Calculated properties

[r2SCAN+rVV10] Sr3EuN2I2 [P3m1]: hole effective mass in the ab plane = 46 m_0
[r2SCAN+U] fresnoite-type Na2VO(P2O7): hole effective mass in the ab plane = 4.3 m_0
[r2SCAN+rVV10] Ca2IClF2 [P4mm]: hole effective mass in the ab plane = 0.55 m_0
[r2SCAN meta-GGA] DyCuS2 [Pnma]: b-axis hole mass mh,b = 0.67 m_0, mh* along c = 1.4 m_0, effective mass of holes in the a direction = 2.2 m_0
[r2SCAN meta-GGA] ThP4O12 [P-1]: valence-band hole effective mass at an angle of 30° to the reciprocal axis a* = 6.0 m_0, m*h (10° off [111]) = 22 m_0
[r2SCAN meta-GGA] CsInMo2O8 [P-3m1]: hole effective mass in the ab plane = 4.2 m_0, mh* along c = 5.1 m_0
[r2SCAN+rVV10] ZrSe2Br2 [C2/m]: m*h (5° off [101]) = 0.88 m_0, m*h (3° off [10−1]) = 4.1 m_0, b-axis hole mass mh,b = 21 m_0
[r2SCAN+rVV10] Rb3KAu2Bi2 [Pm]: m*h (9° off [101]) = 1.3 m_0, b-axis hole mass mh,b = 2.3 m_0, m*h (5° off [10−1]) = 3.5 m_0
[r2SCAN+rVV10] C7H8N2O2 [P-1]: hole eff. mass (18° from a) = 1.7 m_0, m*h (13° off [111]) = 6.4 m_0
[r2SCAN+U] ZnCoSnO4 [Imma]: effective mass of holes in the a direction = 1.4 m_0, b-axis hole mass mh,b = 1.5 m_0
[r2SCAN meta-GGA] Ti2ON2 [P1]: m*h (5° off [101]) = 0.75 m_0, m*h (15° off [110]) = 2.6 m_0, m*h (15° off [011]) = 8.3 m_0
[r2SCAN meta-GGA] Cs2(O2)F6 [P1]: b-axis hole mass mh,b = 0.65 m_0